Calculated properties

Formula  Space group  Method  Result
ScNi2B2C  P4/mmm  DFT-r2SCAN  volume of the conventional unit cell (Z = 1) 60.42 Å³
monoclinic Ag1 Au1 Zn2  No. 4  DFT-r2SCAN  volume of the unit cell 127.3 Å³; number of atoms in the cell 8
orthorhombic Al5 Pt2 Ta1  No. 69  DFT-r2SCAN  cell volume 489.7 Å³; number of formula units Z 4
rhombohedral Ge1 Sb1 Si6  No. 146  PET-OMat-S (machine-learned potential)  conventional cell volume (hexagonal axes) 491.1 Å³; number of atoms in the cell 24
Y8RhGa2  C2/m  DFT-r2SCAN  unit-cell volume (22 atoms) 590.7 Å³
cubic F2 Zn1  No. 225  SevenNet-0 (machine-learned potential)  unit cell volume (12 atoms) 129.2 Å³; volume per atom 10.77 Å³
orthorhombic Fe1 S1 Te1  No. 31  DFT-PBE  unit-cell volume 106.3 Å³; number of formula units Z 2
ω-Ti  -  EAM (force field)  cell volume 52.47 Å³; number of atoms in the cell 3
cubic Co1 Fe7  No. 225  DFT-r2SCAN  volume of the unit cell 381.7 Å³; number of atoms in the cell 32
CsRbAuBr  F-43m  DFT-r2SCAN  unit cell volume 606.2 Å³; number of formula units Z 4; volume per atom 37.89 Å³
rhombohedral Ag2 F6 Rb1 Rh1  No. 148  PET-MAD-S 1.6+D3(BJ) (machine-learned potential)  unit-cell volume (hexagonal axes, Z = 3) 487.0 Å³
rhombohedral Al4 Co1 Ir2  No. 166  rev-vdW-DF2  unit cell volume (hexagonal axes) 303.1 Å³; number of atoms in the cell 21; volume per atom 14.43 Å³
tetragonal B2 C2 Sr1  No. 140  DFT-PBEsol  cell volume 231.9 Å³; number of formula units Z 4
tetragonal B1 Lu1 Pt3  No. 99  r2SCAN+D3(BJ)-ATM  unit cell volume 76.91 Å³; number of atoms in the cell 5; volume per atom 15.38 Å³
monoclinic C2 La1 Li1 N4  No. 11  DFT-r2SCAN  unit cell volume (16 atoms) 204.5 Å³
monoclinic ordered Ga0.5Al0.5N  No. 8  SevenNet-l3i5+D3(BJ) (machine-learned potential)  unit cell volume (24 atoms) 262.6 Å³